DFT results

formula & space group & method & remark & ΔH_mix relative to TiC (Fm3̄m) and TiN (Fm3̄m) [meV/atom] \\
\hline
Ti₄CN₃ & Pm3̄m, no. 221 & revPBE & doubtful: it includes the strain energy of another functional's geometry & -23.10 \\